DFT results

Hf3MoS8 (P-3m1)
functional: r2SCAN+rVV10
unit cell volume (Z = 1): 254.3 Å³
volume per atom: 21.19 Å³

Na4MgWO6 (Fdd2)
functional: r2SCAN+rVV10
unit cell volume: 1058 Å³
number of atoms in the cell: 96

ZnP2O6 (C2/c)
functional: SevenNet-l3i5+D3(BJ) (machine-learned potential)
unit cell volume: 415.7 Å³
number of atoms in the cell: 36
volume per atom: 11.55 Å³

MoReS₅TeW (Cm, no. 8)
functional: rVV10
unit cell volume (Z = 2): 359.4 Å³

Ag4Ta7VF48 (P1)
functional: r2SCAN+D4
unit cell volume (60 atoms): 859.2 Å³
volume per atom: 14.32 Å³

CdBe4Te5 (Imm2)
functional: r2SCAN+rVV10
unit cell volume (20 atoms): 489.6 Å³

Ca₃Pd₆Sn₅ (Pmmn, no. 59)
functional: DFT-r2SCAN
unit cell volume (Z = 2): 586.9 Å³

Co₃Cu₃Sn₂ (Amm2, no. 38)
functional: DFT-PBEsol
unit cell volume (16 atoms): 206.5 Å³

TiO2 (P42/nmc)
functional: PET-OMAD-S (machine-learned potential)
unit cell volume: 57.82 Å³
number of atoms in the cell: 6

MgCdTeSe (R3m)
functional: r2SCAN+rVV10
unit cell volume (hexagonal axes): 364.6 Å³
number of formula units Z: 3

Na3CuF4 (C2)
functional: r2SCAN+rVV10
unit cell volume: 402.2 Å³
number of atoms in the cell: 32
volume per atom: 12.57 Å³

Mo₃S₆Se₂Ti (Cm, no. 8)
functional: PET-MAD-S 1.6+D3(BJ) (machine-learned potential)
unit cell volume: 448.8 Å³
number of formula units Z: 2

Ag₂GeMgTe₄ (I4̄2m, no. 121)
functional: r2SCANh
unit cell volume (16 atoms): 510.0 Å³

Ca₂O₆TiV (P1̄, no. 2)
functional: PBE+U
unit cell volume (20 atoms): 228.2 Å³
volume per atom: 11.41 Å³

AgTa₃ (Pm3̄m, no. 221)
functional: EAM (force field)
unit cell volume: 71.98 Å³
number of atoms in the cell: 4
volume per atom: 17.99 Å³

fluorite-type H₂Lu
functional: PBE+D3
unit cell volume: 122.3 Å³
number of formula units Z: 4

Ag₇Al₇F₃₂MgRu (P1, no. 1)
functional: DFT-r2SCAN
unit cell volume: 589.9 Å³
number of formula units Z: 1
volume per atom: 12.29 Å³

MnGa2BiO8 (Cmmm)
functional: PET-OMat-S (machine-learned potential)
unit cell volume (24 atoms): 271.2 Å³

K₂LiO₉Ta₃ (Pbam, no. 55)
functional: DFT-r2SCAN
unit cell volume: 756.0 Å³
number of atoms in the cell: 60

low quartz (O₂Si)
functional: CHGNet 0.3.0 (machine-learned potential)
unit cell volume: 124.4 Å³
number of formula units Z: 3
volume per atom: 13.82 Å³

BaLaRh4P4 (P4/mmm)
functional: DFT-r2SCAN
unit cell volume (Z = 1): 187.8 Å³

AlMoTi₂ (P4/mmm, no. 123)
functional: WC
unit cell volume: 63.35 Å³
number of atoms in the cell: 4

CoPd (P6̄m2, no. 187)
functional: PET-OMat-S (machine-learned potential)
unit cell volume: 26.74 Å³
number of atoms in the cell: 2

Ge₃HNaO₉Sr₂ (P1̄, no. 2)
functional: DFT-r2SCAN
unit cell volume: 456.3 Å³
number of atoms in the cell: 32

IrTi (Cmcm, no. 63)
functional: DFT-r2SCAN
unit cell volume: 237.9 Å³
number of formula units Z: 8
volume per atom: 14.87 Å³

HfSeTe (P2₁/m, no. 11)
functional: rev-vdW-DF2
unit cell volume (6 atoms): 168.0 Å³

Li₂NbS₆V (R3, no. 146)
functional: DFT-PBE
unit cell volume (hexagonal axes, Z = 3): 562.9 Å³

Ba₈Pd₃Pt (R3̄m, no. 166)
functional: r2SCAN+rVV10
unit cell volume (hexagonal axes): 1603 Å³
number of formula units Z: 3

Al₂CuIr (Cmme, no. 67)
functional: N12
unit cell volume (Z = 4): 211.6 Å³

Ga3AlPAs3 (Pmm2)
functional: PET-OMat-S (machine-learned potential)
unit cell volume: 183.8 Å³
number of formula units Z: 1
volume per atom: 22.98 Å³

Al₂LaSi₂ (Fmmm, no. 69)
functional: HSE12s+SOC
unit cell volume (Z = 4): 383.4 Å³

B₂ClO₆Ra₂Y (P2₁/m, no. 11)
functional: DFT-r2SCAN
unit cell volume: 402.5 Å³
number of atoms in the cell: 24